DFT results

compound	space group	functional	conventional cell volume (Z = 2) [Å³]
Ti3Pt	Pm-3n	DFT (LDA)	120.0